Simulation summary

Compound & Symmetry & Functional & Result \\
\hline
PbU₂S₅ & No. 14 & r2SCAN meta-GGA & cell volume 745.6 Å³; number of atoms in the cell 32; volume per atom 23.30 Å³ \\
CuZn₂Au₃Si₂Te₈ & No. 81 & r2SCAN meta-GGA & cell volume 457.1 Å³; number of atoms in the cell 16 \\
Ti₂Ru₃Sb₂ & No. 160 & r2SCAN meta-GGA & cell volume (hexagonal axes, Z = 3) 352.6 Å³ \\
C54 TiSi2 & Fddd & DFT (PBEsol) & cell volume 331.1 Å³; number of atoms in the cell 24 \\
TiV5W2 & I4/mmm & PET-MAD-S 1.6 (machine-learned potential) & cell volume 232.2 Å³; number of atoms in the cell 16; volume per atom 14.51 Å³ \\
Y₂Fe₃B₆ & No. 65 & r2SCAN meta-GGA & cell volume 237.4 Å³; number of formula units Z 2; volume per atom 10.79 Å³ \\
Al₄NPSb₂ & No. 160 & optB88-vdW & cell volume (hexagonal axes) 540.2 Å³; number of atoms in the cell 24; volume per atom 22.51 Å³ \\
TiMoSi₂ & No. 25 & DFT (PBEsol) & cell volume (4 atoms) 57.12 Å³ \\
InGa₂AlP₄ & No. 6 & DFT (PBE) & cell volume 177.5 Å³; number of atoms in the cell 8 \\
TeO3 & R-3c & SevenNet-l3i5 (machine-learned potential) & cell volume (hexagonal axes, Z = 6) 291.5 Å³; volume per atom 12.15 Å³ \\
(H₃O)MgF₃·6H₂O & No. 146 & r²SCAN+D3 & cell volume (hexagonal axes) 642.7 Å³; number of formula units Z 3 \\
AuPt & No. 59 & vdW-DF3-opt1 & cell volume (4 atoms) 64.89 Å³; volume per atom 16.22 Å³ \\
Ta₂TiNb₃Pt₂ & No. 5 & SOGGA & cell volume 264.4 Å³; number of atoms in the cell 16; volume per atom 16.53 Å³ \\
B2 CsBr & - & DFT (PBEsol) & cell volume (Z = 1) 76.59 Å³ \\
AlSb₂Te₂Br₅ & No. 2 & r²SCAN+D4 & cell volume 727.6 Å³; number of formula units Z 2 \\
Au₃CuS₂ & No. 141 & r2SCAN meta-GGA & cell volume 967.1 Å³; number of atoms in the cell 48 \\
NaH & No. 225 & DFT (PBEsol) & cell volume (8 atoms) 110.0 Å³ \\
BaSr2Ca2Mg & I-4m2 & HSE06 hybrid DFT & cell volume (24 atoms) 1146 Å³ \\
β-PdZn & No. 123 & r2SCAN meta-GGA & cell volume (Z = 1) 27.90 Å³ \\
CaCdFeGaO₅ & No. 19 & r²SCAN+U & cell volume (Z = 4) 438.8 Å³ \\
RaSrSTe & Cm & r2SCAN meta-GGA & cell volume (32 atoms) 1189 Å³ \\
Th₂Tc₂CoNiSi₄ & No. 72 & r2SCAN meta-GGA & cell volume 672.0 Å³; number of formula units Z 4 \\
RbNa₂AsO₄ & No. 121 & r2SCAN meta-GGA & cell volume 249.6 Å³; number of formula units Z 2 \\
Sr₂RhSe₃F & No. 14 & r2SCAN meta-GGA & cell volume (Z = 8) 1328 Å³; volume per atom 23.72 Å³ \\